First-principles data

## Co2Si-type Ni<sub>2</sub>Ge(100)/orthorhombic ZrPtGe(001) interface
r²SCAN+rVV10 results
work per unit area to separate the interface into two free surfaces: 3.21 J/m²
shortest distance across the interface: 2.37 Å
contact potential difference: 0.333 eV

## hexagonal Al3 C1 Hf5 [P6<sub>3</sub>/mcm, #193]
DFT (r2SCAN) results
Hf 5d projected DOS at the Fermi level (states/eV per Hf atom): 0.91
Al 3p projected DOS at the Fermi level (states/eV per Al atom): 0.29
C 2p projected DOS at the Fermi level (states/eV per C atom): 0.23